{"compound": "GdY3S6", "space_group": "P21/m", "method": "r2SCAN", "μ_0M_s [T]": 0.35}
{"compound": "V2Co3Pt4", "space_group": "C2/m", "method": "r2SCAN", "μ_0M_s [T]": 0.40, "spin polarisation at the Fermi level [%]": -40}
{"compound": "Ca8Zn2Ga", "space_group": "Cm", "method": "r2SCAN", "μ_0M_s [T]": 0.013, "spin polarisation at the Fermi level [%]": -20}
{"compound": "CoNiRh", "space_group": "Imm2", "method": "r2SCAN", "μ_0M_s [T]": 1.20, "spin polarisation at the Fermi level [%]": -66}
{"compound": "Sc3Te", "space_group": "Cmcm", "method": "r2SCAN", "μ_0M_s [T]": 0.12, "spin polarisation at the Fermi level [%]": 12}
{"compound": "Mo2FeGaN", "space_group": "P4/mmm", "method": "r2SCAN", "μ_0M_s [T]": 0.28, "spin polarisation at the Fermi level [%]": 0.0}
{"compound": "CsAgCuCl4", "space_group": "P21/m", "method": "r2SCAN+rVV10", "μ_0M_s [T]": 0.063, "spin polarisation at the Fermi level [%]": -99}
{"compound": "KCeCoF6", "space_group": "P-31c", "method": "r2SCAN+U", "μ_0M_s [T]": 0.29}
{"compound": "YMn4B", "space_group": "P6/mmm", "method": "r2SCAN", "μ_0M_s [T]": 0.65, "spin polarisation at the Fermi level [%]": -53}
{"compound": "Hf2MnCo3", "space_group": "P63/mmc", "method": "r2SCAN", "μ_0M_s [T]": 0.69, "spin polarisation at the Fermi level [%]": -18}
{"compound": "VFe3Ni4", "space_group": "I4/mmm", "method": "r2SCAN", "μ_0M_s [T]": 1.16, "spin polarisation at the Fermi level [%]": -30}
{"compound": "Co3Ge2", "space_group": "Cmcm", "method": "r2SCAN", "μ_0M_s [T]": 0.25, "spin polarisation at the Fermi level [%]": 18}
{"compound": "ZrNiSiP", "space_group": "P4/nmm", "method": "r2SCAN", "μ_0M_s [T]": 0.065, "spin polarisation at the Fermi level [%]": -69}
{"compound": "Y2ZnCrO6", "space_group": "P-1", "method": "r2SCAN+U", "μ_0M_s [T]": 0.21}
{"compound": "CuOsF6", "space_group": "P-31c", "method": "r2SCAN", "μ_0M_s [T]": 0.35}
{"compound": "PbNiCr2O8", "space_group": "P-3m1", "method": "r2SCAN+U", "μ_0M_s [T]": 0.14}
{"compound": "Ba12P6N", "space_group": "R-3", "method": "r2SCAN+rVV10", "μ_0M_s [T]": 0.047, "spin polarisation at the Fermi level [%]": 75}
{"compound": "FrV5Te8", "space_group": "C2/m", "method": "r2SCAN+rVV10", "μ_0M_s [T]": 0.31, "spin polarisation at the Fermi level [%]": 93}
{"compound": "K2LiCeCl6", "space_group": "P21/c", "method": "r2SCAN+U", "μ_0M_s [T]": 0.042}
{"compound": "LaEu3Si4", "space_group": "Pmm2", "method": "r2SCAN", "μ_0M_s [T]": 1.29, "spin polarisation at the Fermi level [%]": 72}
{"compound": "orthorhombic trilithium hexafluorovanadate", "method": "r2SCAN+U", "μ_0M_s [T]": 0.23}
{"compound": "Y12Ni6Ga", "space_group": "Im-3", "method": "r2SCAN", "μ_0M_s [T]": 0.045, "spin polarisation at the Fermi level [%]": -5}
{"compound": "tetragonal iron(II) chromite", "method": "r2SCAN+U", "μ_0M_s [T]": 0.31, "measured": "FeCr2O4 (spinel, Fd-3m): saturation moment per atom = 0.11 μB"}
{"compound": "K3CdF6", "space_group": "P-1", "method": "r2SCAN", "μ_0M_s [T]": 0.065, "spin polarisation at the Fermi level [%]": -100}